formula & space group & theory & S_vib at 50 K [J/(mol K)] & S_vib at 100 K [J/(mol K)] & S_vib at 200 K [J/(mol K)] & S_vib at 298 K [J/(mol K)] & S_vib at 600 K [J/(mol K)] & S_vib at 1000 K [J/(mol K)] \\
\hline
Ag(NO3)2 & P21/c & r2SCAN+rVV10 & 24.3 & 66.6 & 135.0 & 186.3 & 300.6 & 401.4 \\
Ca6RuO8 & Fm-3m & DFT-r2SCAN & 9 & 52 & 176 & 286 & 520 & 705 \\